DFT results

## Ag2 Mn1 Pt5 (#139)
r2SCAN results
electric field gradient (EFG) V_zz at manganese nuclei: -0.88 ×10²¹ V/m²
EFG asymmetry (Mn): 0.00
abs(C_Q) for Mn: 7.01 MHz
highest Mn NQR frequency: 2.10 MHz
electric field gradient (EFG) V_zz at silver nuclei: -2.32 ×10²¹ V/m²
EFG asymmetry (Ag): 0.00